r2SCAN+rVV10 run on Ruddlesden-Popper caesium tetrachlorocadmate finished: mean Cs on-site force constant = 27 N/m, mean Cd on-site force constant = 97 N/m, mean Cl on-site force constant = 47 N/m
r²SCAN run on omega-phase zirconium finished: mean Zr on-site force constant = 104 N/m
r²SCAN run on orthorhombic neodymium gallium oxide (Pnma) finished: mean Nd on-site force constant = 215 N/m, mean Ga on-site force constant = 275 N/m, mean O on-site force constant = 185 N/m
r²SCAN run on bytízite (Cu3SbSe3) finished: mean Cu on-site force constant = 55 N/m, mean Sb on-site force constant = 111 N/m, mean Se on-site force constant = 115 N/m
r2SCAN+rVV10 run on hexagonal Bi2Mn2Ba2O (P63/mmc) finished: mean Ba on-site force constant = 68 N/m, mean Mn on-site force constant = 111 N/m, mean Bi on-site force constant = 83 N/m, mean O on-site force constant = 132 N/m
r2SCAN+rVV10 run on monoclinic PdTe2O5 (C2/c) finished: mean Pd on-site force constant = 271 N/m, mean Te on-site force constant = 427 N/m, mean O on-site force constant = 206 N/m
r²SCAN run on terlinguaite (Hg2OCl) finished: mean Hg on-site force constant = 141 N/m, mean O on-site force constant = 157 N/m, mean Cl on-site force constant = 46 N/m
r2SCAN+U run on monoclinic VMnP2O7 (C2) finished: mean Mn on-site force constant = 123 N/m, mean V on-site force constant = 216 N/m, mean P on-site force constant = 1005 N/m, mean O on-site force constant = 363 N/m